DFT (PBE) gives magnesium oxide (MgO) a volume of the unit cell of 76.96 Å³ and a number of formula units Z of 4.
DFT-LDA predicts that palladium (Pd) has a unit cell volume of 56.63 Å³ and a number of atoms in the cell of 4.
SevenNet-0 (machine-learned potential) gives orthorhombic CuAuLi (Imma, no. 74) a unit cell volume (12 atoms) of 200.2 Å³ and a volume per atom of 16.68 Å³.
DFT-LDA gives cubic BiIn4Sb3 (P-43m, no. 215) a unit cell volume of 272.2 Å³ and a number of atoms in the cell of 8.
DFT (PBEsol) gives tetragonal Rh2OsTa (P4/mmm, no. 123) a cell volume V (Z = 1) of 57.54 Å³.
r2SCAN meta-GGA gives tetragonal MgSr4Ba5 (P4/mmm, no. 123) a cell volume (10 atoms) of 580.5 Å³.
r2SCAN meta-GGA predicts that tetragonal Al3NAs2 (I-4m2, no. 119) has a unit cell volume (Z = 2) of 212.5 Å³.
r2SCAN meta-GGA predicts that orthorhombic YbCsI3 (Pnma, no. 62) has a unit cell volume of 916.4 Å³ and a number of formula units Z of 4.